Hg2MgSSe2 (P3m1)
functional: DFT-r2SCAN
lowest zone-center optical phonon frequency (negative if imaginary): 16.90 1/cm

Ag3Na3Sb2 (R-3m, No. 166), +1% uniaxial deformation along [0001]
functional: DFT-r2SCAN
lowest zone-center optical phonon frequency (negative if imaginary): 41.91 1/cm

Ga5N3P2 (R3m, No. 160)
functional: DFT-PBEsol
lowest zone-center optical phonon frequency (negative if imaginary): 60.43 1/cm

V2HfBaO8 (P-3m1, No. 164), +2% biaxial strain in (10-10), no Poisson relaxation
functional: DFT-PBEsol
lowest zone-center optical phonon frequency (negative if imaginary): -35.79 1/cm
orientationally averaged electronic relative permittivity ε_r,∞: 3.844
n_∞ (orientational average): 1.961